Calculations on ZnC₅ (P3̄m1) with r²SCAN+rVV10 yield a net moment of 0.00 μB/formula unit. Calculations on Dy₂MgZrO₆ (P2₁/c) with DFT (r2SCAN) (remark: 4f moments left out) yield a net moment of 0.00 μB/formula unit. With DFT (r2SCAN), we obtain for TiMoRe2 (Fm-3m) a net moment of 0.00 μB/formula unit. With HSE06+D3, we obtain for AlOI (Pca21) a net moment of 0.00 μB/formula unit. Calculations on Au₂GaTe₃ (Cc) with DFT (r2SCAN) yield a net moment of 0.00 μB/formula unit. With DFT (r2SCAN), we obtain for gallium niobate (C2/m) a net moment of 0.00 μB/formula unit. With DFT (r2SCAN), we obtain for Rb₂AmO₄ (I4/mmm) a net moment of 0.00 μB/formula unit. With DFT (r2SCAN), we obtain for NaBaAlO₃ (C2/c) a net moment of 0.00 μB/formula unit. Calculations on FeGe₃O₇(OH) (Pm) with DFT (r2SCAN) yield a net moment of 0.00 μB/formula unit. With DFT (r2SCAN), we obtain for ZrTi₂Ni₉ (R3̄m) a net moment of 0.00 μB/formula unit. With DFT (r2SCAN), we obtain for AlTiTaN₄ (C2/m) a net moment of 0.00 μB/formula unit. Calculations on MoBr4 (C2/m) with TASK (remark: another spin order may be lower) yield a net moment of 1.0 μB/formula unit. With DFT (r2SCAN), we obtain for Hf4Cu2O (Fd-3m) a net moment of 1.18 μB/formula unit. Calculations on SrMg₃SnN₄ (Cm) with r²SCANh yield a net moment of 0.00 μB/formula unit. With r²SCANh, we obtain for RbMg₆Se₆Br (Imm2) a net moment of 0.00 μB/formula unit. Calculations on In₃PTe₃ (Cc) with DFT (r2SCAN) yield a net moment of 0.00 μB/formula unit. With hybrid DFT (HSE06), we obtain for Zn₂In₃GaO₈ (R3̄m) a net moment of 0.00 μB/formula unit. Calculations on ThPtSi (I4₁md) with DFT (r2SCAN) yield a net moment of 0.00 μB/formula unit. Calculations on La₈Cu₇VO₂₄ (Pm3̄m) with r²SCAN+U yield a net moment of 0.21 μB/formula unit. With r²SCAN+rVV10, we obtain for RbNbV2O8 (Pnma) a net moment of 0.00 μB/formula unit. With hybrid DFT (HSE06), we obtain for Ba₄Nb₂O₉ (P321) a net moment of 0.00 μB/formula unit. With hybrid DFT (HSE06), we obtain for Pb₂ThZrO₆ (P4bm) a net moment of 0.00 μB/formula unit. Calculations on CsCl-type HfRh with hybrid DFT (HSE06) yield a net moment of 0.35 μB/formula unit. With PBE0, we obtain for Na(ClO4)He4 (Amm2) a net moment of 0.00 μB/formula unit.